PbSn3Te2Se2 [Cmmm] was studied in LDA (remark: doubtful: it includes the strain energy of another functional's geometry), where its formation energy referenced to the Cmmm phases of PbSn3Te4 and PbSn3Se4 equals 41.69 meV atom⁻¹.